Q: What does PET-OMat-S+D3(BJ) (machine-learned potential) give for Ag<sub>2</sub>GeS<sub>3</sub>SeZn [Cm]?
A: The volume of the unit cell (16 atoms) is 350.3 Å³.

Q: What does r2SCAN give for Ge<sub>2</sub>Os<sub>3</sub>RuTi<sub>2</sub> [Cmmm]?
A: The volume of the unit cell (16 atoms) is 224.5 Å³.

Task: estimate the rev-vdW-DF2 result for 3R-NbSe2 [R3m].
Answer: volume of the unit cell (hexagonal axes, Z = 3) 195.9 Å³

Q: What does PBEsol give for Fe<sub>2</sub>GaTi [Fm-3m]?
A: The volume of the unit cell (Z = 4) is 190.3 Å³ and the volume per atom is 11.89 Å³.

Task: estimate the mBEEF result for Cd<sub>3</sub>HgSe<sub>4</sub> [Pmm2].
Answer: volume of the unit cell 235.1 Å³, number of formula units Z 1 and volume per atom 29.38 Å³

Task: estimate the HSE06 result for AgPdY<sub>2</sub> [P4/mmm].
Answer: volume of the unit cell (Z = 1) 91.44 Å³ and volume per atom 22.86 Å³

Q: What does r2SCAN give for HgTa4C2PS2 [#187]?
A: The volume of the unit cell is 166.2 Å³ and the number of atoms in the cell is 10.

Task: estimate the HSEsol result for TiCrSi3C5 [P3m1].
Answer: volume of the unit cell 108.9 Å³, number of atoms in the cell 10 and volume per atom 10.89 Å³

Q: What does HSE06 give for AgLa<sub>2</sub>O<sub>4</sub> [I4/mmm]?
A: The volume of the unit cell is 212.5 Å³ and the number of atoms in the cell is 14.

Task: estimate the r²SCAN+D4 result for AsN<sub>6</sub>PZn<sub>4</sub> [Cm].
Answer: volume of the unit cell 260.1 Å³ and number of formula units Z 2

Q: What does r2SCAN give for Ruddlesden–Popper O<sub>7</sub>Sr<sub>3</sub>Ti<sub>2</sub>?
A: The volume of the unit cell (24 atoms) is 309.6 Å³.

Task: estimate the r²SCAN+rVV10 result for Ag<sub>2</sub>HfK<sub>2</sub>S<sub>4</sub> [C222].
Answer: volume of the unit cell 462.8 Å³ and number of formula units Z 2

Q: What does r²SCAN+rVV10 give for Bi<sub>4</sub>GeY<sub>5</sub> [I4/m]?
A: The volume of the unit cell (Z = 2) is 598.2 Å³.

Task: estimate the PBEsol result for CInNbTi [P-3m1].
Answer: volume of the unit cell (Z = 2) 120.6 Å³ and volume per atom 15.07 Å³

Task: estimate the PBEsol result for Al<sub>2</sub>C<sub>2</sub>Cr<sub>3</sub>Mo [P3m1].
Answer: volume of the unit cell (Z = 1) 91.03 Å³ and volume per atom 11.38 Å³

Task: estimate the vdW-DF3-opt2 result for BaSrNiH4 [Cmcm].
Answer: volume of the unit cell 431.4 Å³ and number of atoms in the cell 28